DFT results

crystal; symmetry; method; cell volume [Å³]; number of atoms in the cell
In4AlSb5; I-4m2; r2SCAN; 679.5; 20